Simulation summary

Q: What does r²SCAN give for the Ag2 Ge1 Mg1 S4 (112) surface (#82) (top layer S, then Ag2MgGe, from the bulk band edges)?
A: The surface electron affinity is 5.24 eV.

Task: estimate the r²SCAN result for Cs1 F5 Tl2 Zn1 (#140).
Answer: electron mass (in the ab plane) 0.62 m_e and electron mass (along c) 0.36 m_e